First-principles data

With DFT (PBEsol), we obtain for CuNi2IO6 in R3 (remark: another spin order may be lower) a magnetic moment per formula unit of 1.99 μB.